With DFT-r2SCAN, we obtain for the cesium rhodium hydride CsRhH4 (C2/c) a distance to the convex hull of 47 meV/atom, a cohesive energy of the solid of 2.81 eV per atom and a density of 3.95 g cm⁻³.
Calculations on RhSbSe3 (Pnma) with DFT-r2SCAN yield a distance to the convex hull of 24 meV/atom, a cohesive energy of the solid of 3.54 eV per atom, a density of 6.63 g cm⁻³ and a ΔE_f with SOC of -0.425 eV per atom.
With DFT-r2SCAN, we obtain for the strontium cadmium tantalum oxide Sr3CdTa2O9 (C2) a distance to the convex hull of 2 meV/atom, a cohesive energy of the solid of 6.23 eV per atom, a density of 7.15 g cm⁻³ and a ΔE_f with SOC of -3.030 eV per atom.
Calculations on Y2OI3 (C2/m) with r2SCAN+rVV10 yield a distance to the convex hull of 42 meV/atom, a cohesive energy of the solid of 4.88 eV per atom, a density of 4.90 g cm⁻³ and a ΔE_f with SOC of -2.215 eV per atom.
Calculations on Sr3Pb(CO3)4 (R32) with DFT-r2SCAN yield a distance to the convex hull of 59 meV/atom, a cohesive energy of the solid of 5.80 eV per atom, a density of 4.00 g cm⁻³ and a ΔE_f with SOC of -2.145 eV per atom.
With r2SCAN+U+rVV10, we obtain for MgMnI4 (C2/m) a distance to the convex hull of 0.0 meV/atom, a density of 4.76 g cm⁻³ and a ΔE_f with SOC of -1.017 eV per atom.
Calculations on Sb(HF2)F4 (C2/m) with r2SCAN+rVV10 yield a distance to the convex hull of 9 meV/atom, a cohesive energy of the solid of 3.55 eV per atom, a density of 3.86 g cm⁻³ and a ΔE_f with SOC of -2.238 eV per atom.
Calculations on La3Mg2SbO9 (P21/c) with DFT-r2SCAN yield a distance to the convex hull of 0.0 meV/atom, a cohesive energy of the solid of 6.00 eV per atom, a density of 6.38 g cm⁻³ and a ΔE_f with SOC of -3.108 eV per atom.
With r2SCAN+U, we obtain for the magnesium tantalum vanadium oxide Mg2TaVO6 (R3) a distance to the convex hull of 32 meV/atom, a density of 5.91 g cm⁻³ and a ΔE_f with SOC of -2.991 eV per atom.
With r2SCAN+U, we obtain for the cerium aluminum americium oxide CeAl2AmO6 (Imm2) (remark: One compound that might be among its lowest competing phases, Ce5Am11O24 (structure by analogy, space group P1, with 40 atoms in its primitive cell), went uncalculated, so the energy above the hull may be too low) a distance to the convex hull of 7 meV/atom.
With r2SCAN+U, we obtain for the calcium manganese tungsten oxide Ca2MnWO6 (R3) a distance to the convex hull of 25 meV/atom and a density of 5.58 g cm⁻³.
Calculations on ZnNiTiO(PO4)2 (Pnma) with r2SCAN+U yield a distance to the convex hull of 44 meV/atom and a density of 3.84 g cm⁻³.